Computed values

ScZrAu2 (space group P4/mmm) by r2SCAN => reflectance dip wavelength 480 nm, reflectance at the dip 29 %